DFT results

formula; space group; theory; unit cell volume [Å³]; number of atoms in the cell
PbCd2O4; C2/m; GGA-PBEsol; 200.2; 14